Calculated properties

## BiScSbO₆ in P3̄1c
r2SCAN results
bulk modulus B: 148 GPa

## Ta₇Ni₁₈Pd₃ in P2₁/m, (001) slab, treated as non-magnetic
r2SCAN results
surface energy γ: 1.65 J/m2

## IrRh₄ in I4/m
PBEsol results
formation energy from the elements: -0.01 eV per atom

## Ca2Au2In in Immm
r2SCAN results
L*: 87
a* (CIELAB colour): -1
CIELAB b*: 8
CIELAB chroma: 8

## Nb6CS2 in P21/c
r2SCAN results
avg. Bader vol. (Nb): 15.6 Å3
avg. Bader vol. (C): 11.2 Å3
avg. Bader vol. (S): 16.6 Å3

## Sr₂Pd₄ZnGe₃ in P4̄m2
r2SCAN results
bulk modulus B: 93 GPa

## monoclinic ZrO2 in P21/c, La on Zr's site next to Mg on Zr's site
PBE0 results
remark: the host may rearrange around La_Zr–Mg_Zr(-1)
pairing energy (La_Zr⁻ + Mg_Zr⁰ -> (La_Zr-Mg_Zr)⁻, > 0 is attractive): 0.86 eV

## GaN(101̄0)/PdCu₃ interface
r²SCAN with HSE06 band edges results
remark: this method failed its lab check
n-type Schottky barrier: 1.55 eV
p-type Schottky barrier: 1.60 eV

## DyMnO3 in P63cm
r²SCAN+U results
stiffness coefficient c11: 232 GPa
stiffness coefficient c12: 115 GPa
stiffness coefficient c13: 132 GPa
stiffness coefficient c33: 332 GPa
stiffness coefficient c44: 102 GPa

## InSiAs in Imm2
HSE06 results
calculated direct gap Eg^dir: 1.24 eV

## BaOsF₆ in R3̄m, potassium on the barium site (KBa), site fraction 1/4
r2SCAN results
calculated largest spacing between adjacent energy levels near the Fermi level: 0.892 eV
calculated ε(lowest unoccupied) − ε(highest occupied): 0.000 eV

## Ti₁₀RhSb₅ in I422
r2SCAN results
density of states at the Fermi level: 0.71 per eV per atom